compound; space group; theory; result
tetragonal Ba₂PtZn₇ intermetallic; P4̄m2, no. 115; r²SCAN; "ε″ (interband, 0.5 eV) 95; ε″ (interband, 0.75 eV) 56; ε″ (interband, 1 eV) 40; ε″ (interband, 1.25 eV) 27; ε″ (interband, 1.5 eV) 21; ε″ (interband, 2 eV) 13"
orthorhombic vanadium iridium boride V₂IrB₂; Pnnm, no. 58; r²SCAN; "ε″ (interband, 3 eV) 17; ε″ (interband, 5 eV) 10"
hexagonal protactinium silicide PaSi₂; P6/mmm, no. 191; r²SCAN; "ε″ (interband, 3 eV) 18; ε″ (interband, 5 eV) 13"
orthorhombic TaRhAu₂ intermetallic; Pmma, no. 51; r²SCAN; "ε″ (interband, 3 eV) 19; ε″ (interband, 5 eV) 12"